Simulation summary

crystal, symmetry, theory, E_hull [meV/atom], crystal binding energy relative to isolated atoms [eV atom⁻¹], total density of states (TDOS) at EF [per eV per atom], unenhanced Sommerfeld coefficient γ [mJ/(mol K²)], crystallographic density Dx [g/cm³], spin-orbit-corrected formation energy per atom [eV atom⁻¹]
tetragonal Y₂Pd₃AuAl₄, No. 115, DFT (r2SCAN), 61, 4.69, 0.60, 14.1, 7.13, -0.864